Calculated properties

We ran HSE06 on a (100)-oriented film of Al4MgY (about 9 Å thick ({11-20} on the underlying hexagonal axes), with Zn for the outermost Mg) and found that its calculated band gap E_g is 0.00 eV.
We ran r²SCAN on K2BaPuO6 (P21/c) and found that its calculated band gap E_g is 0.70 eV.